{"compound": "MgYRh₂Ga₂", "space_group": "P3̄m1, no. 164", "method": "LDA", "cell volume (6 atoms) [Å³]": 100.3}
{"compound": "silver niobium oxide", "space_group": "R3c, no. 161", "method": "r2SCAN+rVV10", "unit cell volume (hexagonal axes, Z = 6) [Å³]": 363.9}
{"compound": "SrCu16In8B7HSe31", "space_group": "P1", "method": "r2SCANh", "unit cell volume (64 atoms) [Å³]": 1332}
{"compound": "ordered Zn₀.₅Hg₀.₅Te", "space_group": "P4̄m2, no. 115", "method": "Stillinger-Weber (force field)", "unit cell volume [Å³]": 123.7, "number of atoms in the cell": 4}
{"compound": "hexagonal tetraphosphorus decaoxide", "method": "r2SCAN", "cell volume (hexagonal axes, Z = 6) [Å³]": 1337}
{"compound": "Hf₅Pd", "space_group": "P2/m, no. 10", "method": "SevenNet-0 (machine-learned potential)", "remark": "doubtful: it relaxed to a cell whose proportions differ from the given one's by over 8%", "volume of the conventional unit cell (6 atoms) [Å³]": 126.1}
{"compound": "Li₄Mo₅O₁₀", "space_group": "P1̄, no. 2", "method": "r2SCAN", "unit-cell volume (Z = 1) [Å³]": 186.2}
{"compound": "NaVTeO₆", "space_group": "P3, no. 143", "method": "r2SCAN+U", "cell volume V [Å³]": 113.9, "number of formula units Z": 1}
{"compound": "bismuth(III) sulfide", "space_group": "R3̄m, no. 166", "method": "r2SCANh", "unit cell volume (hexagonal axes) [Å³]": 410.1, "number of formula units Z": 3}
{"compound": "InAl4NAs4", "space_group": "Imm2", "method": "GFN1-xTB (tight binding)", "unit cell volume [Å³]": 399.8, "number of atoms in the cell": 20, "volume per atom [Å³]": 19.99}
{"compound": "quartz-type boron phosphate", "space_group": "P3₁21, no. 152", "method": "HSE06", "volume of the conventional unit cell (18 atoms) [Å³]": 174.8, "volume per atom [Å³]": 9.710}
{"compound": "BaHf₂As₂", "space_group": "I4/mmm, no. 139", "method": "r2SCAN+SOC", "conventional cell volume [Å³]": 259.9, "number of atoms in the cell": 10}
{"compound": "NaCrF4", "space_group": "P21/c", "method": "r2SCAN+U", "unit cell volume [Å³]": 297.8, "number of formula units Z": 4, "volume per atom [Å³]": 12.41}
{"compound": "AsNO", "space_group": "I212121", "method": "HSE06", "volume of the unit cell (Z = 4) [Å³]": 181.9}
{"compound": "magnesium thioaluminate", "space_group": "P3̄m1, no. 164", "method": "r2SCAN+rVV10", "volume of the unit cell [Å³]": 143.6, "number of atoms in the cell": 7, "volume per atom [Å³]": 20.52}
{"compound": "MgZn₃S₂Te₂", "space_group": "Amm2, no. 38", "method": "PBEsol+D3(BJ)", "cell volume V [Å³]": 375.7, "number of formula units Z": 2}